We ran r2SCAN on tetragonal CaNiRuGa2 (space group I-4m2) and found that its hyperbolic bandwidth is 0.00 eV and its mean imaginary part of the interband dielectric function from 800 to 2500 nm is 36.
We ran r2SCAN on La3Au8Sn3 (space group Immm) and found that its hyperbolic bandwidth is 0.00 eV and its mean imaginary part of the interband dielectric function from 800 to 2500 nm is 54.
We ran r2SCAN on tetragonal BaPd2SnSb (space group P4/nmm) and found that its hyperbolic bandwidth is 0.00 eV and its mean imaginary part of the interband dielectric function from 800 to 2500 nm is 29.
We ran r2SCAN on orthorhombic Fe2Ni5Ga (space group Fmmm) and found that its hyperbolic bandwidth is 0.00 eV and its mean imaginary part of the interband dielectric function from 800 to 2500 nm is 38.
We ran r2SCAN on monoclinic La3Pt4Ge2 (space group C2/m) and found that its hyperbolic bandwidth is 0.00 eV and its mean imaginary part of the interband dielectric function from 800 to 2500 nm is 40.
We ran r2SCAN on tetragonal Cu2NiSi (space group I-4m2) and found that its hyperbolic bandwidth is 0.00 eV and its mean imaginary part of the interband dielectric function from 800 to 2500 nm is 16.
When tetragonal Ca2RhIr3Ge4 (space group P-4m2) is calculated with r2SCAN, the hyperbolic bandwidth is 0.00 eV and the mean imaginary part of the interband dielectric function from 800 to 2500 nm is 41.
When orthorhombic YAgZn2 (space group Cmcm) is calculated with r2SCAN, the hyperbolic bandwidth is 0.00 eV and the mean imaginary part of the interband dielectric function from 800 to 2500 nm is 35.
When tetragonal Mg6AlSn (space group P4/mmm) is calculated with r2SCAN, the hyperbolic bandwidth is 0.00 eV and the mean imaginary part of the interband dielectric function from 800 to 2500 nm is 38.
We ran r2SCAN on tetragonal Mg3In4 (space group I4/mmm) and found that its hyperbolic bandwidth is 0.00 eV and its mean imaginary part of the interband dielectric function from 800 to 2500 nm is 67.
When tetragonal Sc2IrPd (space group P4/mmm) is calculated with r2SCAN, the hyperbolic bandwidth is 0.00 eV and the mean imaginary part of the interband dielectric function from 800 to 2500 nm is 25.
When orthorhombic Cu4Zn2Ge (space group Cmmm) is calculated with r2SCAN, the hyperbolic bandwidth is 0.00 eV and the mean imaginary part of the interband dielectric function from 800 to 2500 nm is 45.
We ran r2SCAN+rVV10 on orthorhombic Ca3Ir (space group Cmcm) and found that its hyperbolic bandwidth is 0.00 eV and its mean imaginary part of the interband dielectric function from 800 to 2500 nm is 24.
We ran r2SCAN on Ag4GaAl2 (space group P3m1) and found that its hyperbolic bandwidth is 0.00 eV and its mean imaginary part of the interband dielectric function from 800 to 2500 nm is 57.
When tetragonal Sr2MgAu3Zn4 (space group P-4m2) is calculated with r2SCAN, the hyperbolic bandwidth is 0.00 eV and the mean imaginary part of the interband dielectric function from 800 to 2500 nm is 36.
We ran r2SCAN on tetragonal FeNi2CuN (space group P4/mmm) and found that its hyperbolic bandwidth is 0.00 eV and its mean imaginary part of the interband dielectric function from 800 to 2500 nm is 35.
We ran r2SCAN+rVV10 on triclinic Mg2In2Bi3 (space group P-1) and found that its hyperbolic bandwidth is 0.08 eV and its mean imaginary part of the interband dielectric function from 800 to 2500 nm is 42.
We ran r2SCAN on Zr3CuS (space group Cmcm) and found that its hyperbolic bandwidth is 0.00 eV and its mean imaginary part of the interband dielectric function from 800 to 2500 nm is 31.
When monoclinic Pd2Pt3Cu2 (space group C2/m) is calculated with r2SCAN, the hyperbolic bandwidth is 0.00 eV and the mean imaginary part of the interband dielectric function from 800 to 2500 nm is 65.
When orthorhombic ordered W0.5Mo0.5B (space group Amm2) is calculated with r2SCAN, the hyperbolic bandwidth is 0.00 eV and the mean imaginary part of the interband dielectric function from 800 to 2500 nm is 34.
We ran r2SCAN on orthorhombic V12PtSi3 (space group Pmmm) and found that its hyperbolic bandwidth is 0.00 eV and its mean imaginary part of the interband dielectric function from 800 to 2500 nm is 60.
When tetragonal Pt2TaAl (space group P4/mmm) is calculated with r2SCAN, the hyperbolic bandwidth is 0.00 eV and the mean imaginary part of the interband dielectric function from 800 to 2500 nm is 31.
When tetragonal YPdPtSi2 (space group P4/nmm) is calculated with r2SCAN, the hyperbolic bandwidth is 0.00 eV and the mean imaginary part of the interband dielectric function from 800 to 2500 nm is 26.
When HfPd2Zn3 (space group P6/mmm) is calculated with r2SCAN, the hyperbolic bandwidth is 0.00 eV and the mean imaginary part of the interband dielectric function from 800 to 2500 nm is 34.
When trigonal SrCaNi2P2 (space group P-3m1) is calculated with r2SCAN, the hyperbolic bandwidth is 0.92 eV and the mean imaginary part of the interband dielectric function from 800 to 2500 nm is 15.
We ran r2SCAN on orthorhombic RhAuGa4 (space group Imma) and found that its hyperbolic bandwidth is 0.00 eV and its mean imaginary part of the interband dielectric function from 800 to 2500 nm is 42.
When monoclinic Y6AgSe5 (space group C2/m) is calculated with r2SCAN, the hyperbolic bandwidth is 0.00 eV and the mean imaginary part of the interband dielectric function from 800 to 2500 nm is 31.
We ran r2SCAN on La5Al (space group Cmmm) and found that its hyperbolic bandwidth is 0.00 eV and its mean imaginary part of the interband dielectric function from 800 to 2500 nm is 62.
We ran r2SCAN on orthorhombic ErAuAl (space group Pnma) and found that its hyperbolic bandwidth is 0.00 eV and its mean imaginary part of the interband dielectric function from 800 to 2500 nm is 33.
We ran r2SCAN on tetragonal Ta4NiB (space group P4/mcc) and found that its hyperbolic bandwidth is 0.00 eV and its mean imaginary part of the interband dielectric function from 800 to 2500 nm is 54.
We ran r2SCAN+rVV10 on Ti2NbS6 (space group C2/m) and found that its hyperbolic bandwidth is 0.19 eV and its mean imaginary part of the interband dielectric function from 800 to 2500 nm is 7.0.
When orthorhombic LaRuIn4 (space group Cmcm) is calculated with r2SCAN, the hyperbolic bandwidth is 0.00 eV and the mean imaginary part of the interband dielectric function from 800 to 2500 nm is 42.